Compound; Symmetry; Theory; Net moment [μB/atom]
Fe9Hf2Y; R-3m, No. 166; r2SCAN meta-GGA; 1.52
Al2GaBeGeN5; Cmc2_1, No. 36; r2SCAN meta-GGA; 0.00